Calculated properties

Q: What does PBEsol give for Mo₂AlSiGe₂ (Amm2, orthorhombic)?
A: The volume is 14.4 Å³ per atom.

Q: What does HSE06 give for TaMn₂ (I4/mmm, tetragonal)?
A: The lowest optical phonon at the zone centre (negative if imaginary) is 177.8 cm⁻¹.

Q: What does r2SCAN+rVV10 give for SnGeSi₂As₄ (C2/m, monoclinic)?
A: The density is 4.63 g/cm³, the energy above competing phases is 67 meV/atom and the cohesive energy is 3.70 eV/atom.

Q: What does r2SCAN give for FrLiSO4 (Pnma)?
A: The nearest neighbours (S–O) is 1.47 Å, the nearest neighbours (Li–O) is 1.90 Å and the nearest neighbours (Fr–O) is 3.28 Å.

Q: What does r2SCAN give for In₂AlBP₄ (Amm2, orthorhombic)?
A: The formation energy is -0.24 eV per atom.

Task: estimate the r2SCAN result for Sc₂Ru₂Ga (P4/mbm, tetragonal).
Answer: states at the Fermi level 0.37 per eV per atom

Q: What does r2SCAN give for CaYbC₂Br (P1̄, triclinic)?
A: The plasma frequency is 2.35 eV, the rms Fermi velocity is 2.98 ×10⁵ m/s, the resistivity times mean free path is 28.1 ×10⁻¹⁶ Ω m², the lowest plasma frequency is 0.89 eV, the highest plasma frequency is 2.94 eV and the resistivity times mean free path along best axis is 19.6 ×10⁻¹⁶ Ω m².

Q: What does r2SCAN with HSE06 band edges give for Sn on the Bi site in DyNiBi (F4̄3m, cubic) (remark: Its formation energy is below zero at every Fermi level, so either the crystal takes up this defect in bulk, or a competing phase that would limit it isn't listed; 4f levels left out)?
A: The transition level above valence band (0/-1) is 0.01 eV and the transition level below conduction band (0/-1) is 0.30 eV.

Task: estimate the r2SCAN result for Ba₃Si₂B₆O₁₆ (P1̄, triclinic).
Answer: electron effective mass 0.64 electron masses

Q: What does r2SCAN+U shifted to the HSE06 gap give for LiMnCr₂F₈ (Cmm2, orthorhombic)?
A: The refractive index at 589 nm (along a) is 1.54, the refractive index at 589 nm (along b) is 1.52 and the refractive index at 589 nm (along c) is 1.69.

Task: estimate the r2SCAN+U+rVV10 result for C₂H₆FeO₆ (P2₁/c, monoclinic).
Answer: energy above hull 84 meV/atom and density 2.14 g/cm³

Q: What does LDA give for ZrPt₅Zn₄ (110) (P4/mmm, tetragonal) (slab thickness = 4.1 Å) (remark: doubtful: it includes the strain energy of another functional's geometry)?
A: The surface energy is 2.20 J/m².